Ba1 Ca1 La1 Sr1 Te4 [#10]
functional: hybrid DFT (HSE06)
B0: 40 GPa

rhombohedral MgPdF6(0001)/SiO2(101) (P4_12_12)
functional: r²SCAN+rVV10
shortest nearest-neighbour distance across the interface: 1.58 angstrom
interfacial dipole: 0.399 eV

BaAu6In4 [P-6]
functional: DFT (r2SCAN)
(ρλ)_max (worst transport axis): 17.4 ×10⁻¹⁶ Ω m²

Ba3 F8(010) surface [#8], top layer a half-occupied layer of BaF2, then F
functional: DFT (r2SCAN)
surface energy σ: 0.40 J/m^2

Ir6 La1 Si4 [#187]
functional: DFT (r2SCAN)
total DOS at the Fermi energy calculated with SOC: 0.30 per eV per atom
E_coh with spin-orbit coupling: 6.39 eV/atom

P21/c MoO2(010) on F-43m CdTe(100)
functional: r²SCAN+rVV10
remark: this method failed a lab check: work of separation
W_sep: 0.65 J/m^2

Bi1 Cu7 O12 [#204]
functional: DFT (r2SCAN)
average electron effective mass: 1.70 mₑ

Nb2 Pd1 Rh1 [#123]
functional: DFT (r2SCAN)
ε2^inter(3 eV): 18
ε2^inter(5 eV): 12

Y2O2(CN2) [P-3m1], holes
functional: HSE06+SOC
Seebeck coefficient S at room temperature and doping concentration 1e+18 cm⁻³: 732 μV K⁻¹
Seebeck coefficient S at room temperature and doping concentration 1e+19 cm⁻³: 534 μV K⁻¹
Seebeck coefficient S at room temperature and doping concentration 1e+20 cm⁻³: 335 μV K⁻¹
Seebeck coefficient S at room temperature and doping concentration 1e+21 cm⁻³: 141 μV K⁻¹

Na4 O12 Zr5 [#164]
functional: DFT (r2SCAN)
energy separation between the two highest valence bands: 0.16 eV

Na5(CN2)3 [Im-3m]
functional: DFT (r2SCAN)
shear modulus: 23.7 GPa
E-modulus: 61.2 GPa
Poisson ratio: 0.29
mass per unit volume: 2.12 g/cm3
B: 49.2 GPa
universal anisotropy factor AU: 0.48

Al1 Ga3 Ge1 Te4 [#1]
functional: r²SCANh
static dielectric constant ε0: 11.8

Cu1 Er1 S2 [#62]
functional: r²SCAN shifted to the HSE06 gap
n∞: 2.58
ε_inf: 6.65
RI at 589 nm: 2.78
long-wavelength birefringence: 0.119
Δn at 589 nm: 0.177
direct absorption edge (α = 1 μm⁻¹): 2.97 eV

Fe1 K1 Nb1 Se3 [#11]
functional: DFT (r2SCAN)
energy above the convex hull: 28 meV atom⁻¹
E_coh: 4.25 eV/atom
mass per unit volume: 5.00 g/cm3

TiSi2(111) (Fddd)/tetragonal SnO(001)
functional: r²SCAN+rVV10
shortest nearest-neighbour distance across the interface: 2.88 angstrom
interfacial dipole: 0.61 eV

K2 O2 Pd1 [#71]
functional: GW (G₀W₀@r²SCAN)
computed band gap Eg: 3.68 eV